DFT results

Formula & Symmetry & Case & Functional & Remark & Total magnetic moment per atom [Bohr magnetons per atom] \\
\hline
MoBr$_3$ (molybdenum tribromide) & P6$_3$/mcm & - & r²SCAN+U+rVV10 & - & 0.0 \\
NH4NiGa2(PO4)3·2H2O & C2/c & - & r²SCAN+U & - & 0.1 \\
PtVO4 & I41md & - & r²SCAN+U & - & 0.0 \\
BaPtIrO$_6$ & P312 & - & r2SCAN & - & 0.0 \\
Fe$_5$Ga$_7$ & I4mm & - & r2SCAN & - & 0.9 \\
Sr3NiPd8 & R3m & - & PBEsol & the magnetic order is undecided & 0.0 \\
PdIn2GeTe5 & P21/m & - & r²SCAN+rVV10 & - & 0.0 \\
Ru$_2$Co$_5$ & - & (0001)-oriented film, around 14 Å thick, {111} surface in the parent cubic setting, substitutional Fe on the outermost Ru sites & PBEsol & - & 1.9 \\